HSE06 + SOC run on Aurivillius-phase barium bismuth tantalate (I4/mmm), holes finished: Seebeck coefficient at 900 K and a carrier concentration of 1e+18 cm⁻³ = 793 uV/K, Seebeck coefficient at 900 K and a carrier concentration of 1e+19 cm⁻³ = 595 uV/K, Seebeck coefficient at 900 K and a carrier concentration of 1e+20 cm⁻³ = 398 uV/K, Seebeck coefficient at 900 K and a carrier concentration of 1e+21 cm⁻³ = 208 uV/K
r2SCAN + SOC run on CaYCuSe3 (Cmcm), holes finished: Seebeck coefficient at 900 K and a carrier concentration of 1e+18 cm⁻³ = 681 uV/K, Seebeck coefficient at 900 K and a carrier concentration of 1e+19 cm⁻³ = 489 uV/K, Seebeck coefficient at 900 K and a carrier concentration of 1e+20 cm⁻³ = 297 uV/K, Seebeck coefficient at 900 K and a carrier concentration of 1e+21 cm⁻³ = 130 uV/K
HSE06 + SOC run on hexagonal barium nonahydridorhenate (P6_3/mmc), electrons finished: Seebeck coefficient at 900 K and a carrier concentration of 1e+18 cm⁻³ = -707 uV/K, Seebeck coefficient at 900 K and a carrier concentration of 1e+19 cm⁻³ = -509 uV/K, Seebeck coefficient at 900 K and a carrier concentration of 1e+20 cm⁻³ = -315 uV/K, Seebeck coefficient at 900 K and a carrier concentration of 1e+21 cm⁻³ = -147 uV/K
HSE06 + SOC run on Cs4PbCl6 (R-3c), electrons (remark: The electrons are so heavy that they may hop rather than move in bands, which the calculation assumes) finished: Seebeck coefficient at 900 K and a carrier concentration of 1e+18 cm⁻³ = -725 uV/K, Seebeck coefficient at 900 K and a carrier concentration of 1e+19 cm⁻³ = -526 uV/K, Seebeck coefficient at 900 K and a carrier concentration of 1e+20 cm⁻³ = -327 uV/K, Seebeck coefficient at 900 K and a carrier concentration of 1e+21 cm⁻³ = -113 uV/K
r2SCAN + SOC run on AgIn3P2Te2 (P-4m2), electrons (remark: The undoped crystal's own electrons and holes change the coefficient by 10 μV/K or more up to 10¹⁸ per cm³ at 600 K and up to 10¹⁹ at 900 K, and the second set's often at heavier doping and lower temperature too. Those values hang on the gap, and on giving electrons and holes the same relaxation time. r2SCAN usually makes a gap too narrow. HSE06 gives these bands a gap of 0.60 eV) finished: Seebeck coefficient at 900 K and a carrier concentration of 1e+18 cm⁻³ = -123 uV/K, Seebeck coefficient at 900 K and a carrier concentration of 1e+19 cm⁻³ = -140 uV/K, Seebeck coefficient at 900 K and a carrier concentration of 1e+20 cm⁻³ = -111 uV/K
r2SCAN + SOC run on monoclinic Hg2ZnSe3 (Cc), electrons (remark: The undoped crystal's own electrons and holes change the coefficient by 10 μV/K or more up to 10¹⁸ per cm³ at 600 K and up to 10¹⁹ at 900 K, and the second set's often at heavier doping and lower temperature too. Those values hang on the gap, and on giving electrons and holes the same relaxation time. r2SCAN usually makes a gap too narrow. HSE06 gives these bands a gap of 0.47 eV) finished: Seebeck coefficient at 900 K and a carrier concentration of 1e+18 cm⁻³ = -76 uV/K, Seebeck coefficient at 900 K and a carrier concentration of 1e+19 cm⁻³ = -94 uV/K
HSE06 + SOC run on BaCaAs2 (P-6m2), electrons finished: Seebeck coefficient at 900 K and a carrier concentration of 1e+18 cm⁻³ = -236 uV/K, Seebeck coefficient at 900 K and a carrier concentration of 1e+19 cm⁻³ = -296 uV/K, Seebeck coefficient at 900 K and a carrier concentration of 1e+20 cm⁻³ = -154 uV/K
r2SCAN + SOC run on rhombohedral ZnAlPSe (R3m), electrons finished: Seebeck coefficient at 900 K and a carrier concentration of 1e+18 cm⁻³ = -632 uV/K, Seebeck coefficient at 900 K and a carrier concentration of 1e+19 cm⁻³ = -435 uV/K, Seebeck coefficient at 900 K and a carrier concentration of 1e+20 cm⁻³ = -245 uV/K, Seebeck coefficient at 900 K and a carrier concentration of 1e+21 cm⁻³ = -106 uV/K
HSE06 + SOC run on HgBeS2 (I-42d), electrons finished: Seebeck coefficient at 900 K and a carrier concentration of 1e+18 cm⁻³ = -468 uV/K, Seebeck coefficient at 900 K and a carrier concentration of 1e+19 cm⁻³ = -274 uV/K, Seebeck coefficient at 900 K and a carrier concentration of 1e+20 cm⁻³ = -113 uV/K
HSE06 + SOC run on rhombohedral CdAl4P4Se (R3m), electrons finished: Seebeck coefficient at 900 K and a carrier concentration of 1e+18 cm⁻³ = -614 uV/K, Seebeck coefficient at 900 K and a carrier concentration of 1e+19 cm⁻³ = -416 uV/K, Seebeck coefficient at 900 K and a carrier concentration of 1e+20 cm⁻³ = -224 uV/K, Seebeck coefficient at 900 K and a carrier concentration of 1e+21 cm⁻³ = -70 uV/K
r2SCAN + SOC run on tetragonal YTOS (I4/mmm), holes (remark: The undoped crystal's own electrons and holes change the coefficient by 10 μV/K or more up to 10¹⁸ per cm³ at 900 K, and the second set's often at heavier doping and lower temperature too. Those values hang on the gap, and on giving electrons and holes the same relaxation time. r2SCAN usually makes a gap too narrow. HSE06 gives these bands a gap of 1.91 eV) finished: Seebeck coefficient at 900 K and a carrier concentration of 1e+18 cm⁻³ = 557 uV/K, Seebeck coefficient at 900 K and a carrier concentration of 1e+19 cm⁻³ = 518 uV/K, Seebeck coefficient at 900 K and a carrier concentration of 1e+20 cm⁻³ = 328 uV/K, Seebeck coefficient at 900 K and a carrier concentration of 1e+21 cm⁻³ = 171 uV/K
HSE06 + SOC run on Ge3AsP2 (C2/m), electrons finished: Seebeck coefficient at 900 K and a carrier concentration of 1e+18 cm⁻³ = -684 uV/K, Seebeck coefficient at 900 K and a carrier concentration of 1e+19 cm⁻³ = -516 uV/K, Seebeck coefficient at 900 K and a carrier concentration of 1e+20 cm⁻³ = -325 uV/K
HSE06 + SOC run on tetragonal zirconium germanate (I4_1/amd), electrons finished: Seebeck coefficient at 900 K and a carrier concentration of 1e+18 cm⁻³ = -668 uV/K, Seebeck coefficient at 900 K and a carrier concentration of 1e+19 cm⁻³ = -471 uV/K, Seebeck coefficient at 900 K and a carrier concentration of 1e+20 cm⁻³ = -287 uV/K, Seebeck coefficient at 900 K and a carrier concentration of 1e+21 cm⁻³ = -166 uV/K
r2SCAN + SOC run on trigonal Ba3SrSi2O8 (P-3m1), holes finished: Seebeck coefficient at 900 K and a carrier concentration of 1e+18 cm⁻³ = 848 uV/K, Seebeck coefficient at 900 K and a carrier concentration of 1e+19 cm⁻³ = 650 uV/K, Seebeck coefficient at 900 K and a carrier concentration of 1e+20 cm⁻³ = 451 uV/K, Seebeck coefficient at 900 K and a carrier concentration of 1e+21 cm⁻³ = 253 uV/K
r2SCAN + SOC run on langasite-type La3Ga5HfO14, holes finished: Seebeck coefficient at 900 K and a carrier concentration of 1e+18 cm⁻³ = 831 uV/K, Seebeck coefficient at 900 K and a carrier concentration of 1e+19 cm⁻³ = 633 uV/K, Seebeck coefficient at 900 K and a carrier concentration of 1e+20 cm⁻³ = 434 uV/K, Seebeck coefficient at 900 K and a carrier concentration of 1e+21 cm⁻³ = 235 uV/K
HSE06 + SOC run on rhombohedral Sr3In(BO3)3 (R-3), holes (remark: The holes are so heavy that they may hop rather than move in bands, which the calculation assumes) finished: Seebeck coefficient at 900 K and a carrier concentration of 1e+18 cm⁻³ = 860 uV/K, Seebeck coefficient at 900 K and a carrier concentration of 1e+19 cm⁻³ = 662 uV/K, Seebeck coefficient at 900 K and a carrier concentration of 1e+20 cm⁻³ = 463 uV/K, Seebeck coefficient at 900 K and a carrier concentration of 1e+21 cm⁻³ = 262 uV/K
r2SCAN + SOC run on SmBi (Fm-3m), holes (remark: The undoped crystal's own electrons and holes change the coefficient by 10 μV/K or more up to 10²¹ per cm³ at 300 K, up to 10²¹ at 600 K and up to 10²¹ at 900 K, and the second set's often at heavier doping and lower temperature too. Those values, of which some even have their sign reversed, hang on the overlap, and on giving electrons and holes the same relaxation time. r2SCAN can close a real gap. In the DFT code and without spin-orbit coupling, HSE06 gives these bands no gap) finished: Seebeck coefficient at 900 K and a carrier concentration of 1e+18 cm⁻³ = -22 uV/K, Seebeck coefficient at 900 K and a carrier concentration of 1e+19 cm⁻³ = -22 uV/K, Seebeck coefficient at 900 K and a carrier concentration of 1e+20 cm⁻³ = -20 uV/K, Seebeck coefficient at 900 K and a carrier concentration of 1e+21 cm⁻³ = 11 uV/K
r2SCAN + SOC run on rhombohedral barium zirconate (R-3c), holes finished: Seebeck coefficient at 900 K and a carrier concentration of 1e+18 cm⁻³ = 853 uV/K, Seebeck coefficient at 900 K and a carrier concentration of 1e+19 cm⁻³ = 655 uV/K, Seebeck coefficient at 900 K and a carrier concentration of 1e+20 cm⁻³ = 456 uV/K, Seebeck coefficient at 900 K and a carrier concentration of 1e+21 cm⁻³ = 258 uV/K
r2SCAN + SOC run on YbZnSn (P63mc), electrons (remark: The undoped crystal's own electrons and holes change the coefficient by 10 μV/K or more up to 10²¹ per cm³ at 300 K, up to 10²¹ at 600 K and up to 10²¹ at 900 K, and the second set's often at heavier doping and lower temperature too. Those values hang on the overlap, and on giving electrons and holes the same relaxation time. r2SCAN can close a real gap) finished: Seebeck coefficient at 900 K and a carrier concentration of 1e+18 cm⁻³ = -67 uV/K, Seebeck coefficient at 900 K and a carrier concentration of 1e+19 cm⁻³ = -67 uV/K, Seebeck coefficient at 900 K and a carrier concentration of 1e+20 cm⁻³ = -66 uV/K, Seebeck coefficient at 900 K and a carrier concentration of 1e+21 cm⁻³ = -61 uV/K
r2SCAN + SOC run on In2SeS (P3m1), holes (remark: The undoped crystal's own electrons and holes change the coefficient by 10 μV/K or more up to 10¹⁸ per cm³ at 900 K, and the second set's often at heavier doping and lower temperature too. Those values hang on the gap, and on giving electrons and holes the same relaxation time. r2SCAN usually makes a gap too narrow. HSE06 gives these bands a gap of 1.04 eV) finished: Seebeck coefficient at 900 K and a carrier concentration of 1e+18 cm⁻³ = 323 uV/K, Seebeck coefficient at 900 K and a carrier concentration of 1e+19 cm⁻³ = 444 uV/K, Seebeck coefficient at 900 K and a carrier concentration of 1e+20 cm⁻³ = 256 uV/K, Seebeck coefficient at 900 K and a carrier concentration of 1e+21 cm⁻³ = 93 uV/K
r2SCAN + SOC run on orthorhombic YRhGe2 (Immm), electrons (remark: The undoped crystal's own electrons and holes change the coefficient by 10 μV/K or more up to 10²¹ per cm³ at 300 K, up to 10²¹ at 600 K and up to 10²¹ at 900 K, and the second set's often at heavier doping and lower temperature too. Those values hang on the overlap, and on giving electrons and holes the same relaxation time) finished: Seebeck coefficient at 900 K and a carrier concentration of 1e+18 cm⁻³ = -7 uV/K, Seebeck coefficient at 900 K and a carrier concentration of 1e+19 cm⁻³ = -7 uV/K, Seebeck coefficient at 900 K and a carrier concentration of 1e+20 cm⁻³ = -7 uV/K, Seebeck coefficient at 900 K and a carrier concentration of 1e+21 cm⁻³ = -9 uV/K
HSE06 + SOC run on Mg3In2Se6 (R3), holes finished: Seebeck coefficient at 900 K and a carrier concentration of 1e+18 cm⁻³ = 692 uV/K, Seebeck coefficient at 900 K and a carrier concentration of 1e+19 cm⁻³ = 494 uV/K, Seebeck coefficient at 900 K and a carrier concentration of 1e+20 cm⁻³ = 298 uV/K, Seebeck coefficient at 900 K and a carrier concentration of 1e+21 cm⁻³ = 119 uV/K
r2SCAN + SOC run on hexagonal SrBe3O4 (P-62c), electrons finished: Seebeck coefficient at 900 K and a carrier concentration of 1e+18 cm⁻³ = -551 uV/K, Seebeck coefficient at 900 K and a carrier concentration of 1e+19 cm⁻³ = -354 uV/K, Seebeck coefficient at 900 K and a carrier concentration of 1e+20 cm⁻³ = -171 uV/K
r2SCAN + SOC run on tetragonal GeSiS4 (I-4), electrons finished: Seebeck coefficient at 900 K and a carrier concentration of 1e+18 cm⁻³ = -661 uV/K, Seebeck coefficient at 900 K and a carrier concentration of 1e+19 cm⁻³ = -463 uV/K, Seebeck coefficient at 900 K and a carrier concentration of 1e+20 cm⁻³ = -271 uV/K, Seebeck coefficient at 900 K and a carrier concentration of 1e+21 cm⁻³ = -118 uV/K